Within r2SCAN, Ta3Pt4Cu [Pmmm] is found to have an E_form of -0.5 eV per atom.

Y2In3Ga3P8 [P3m1, no. 156] was studied in PET-OMat-S (machine-learned potential), where its E_form equals -0.5 eV per atom.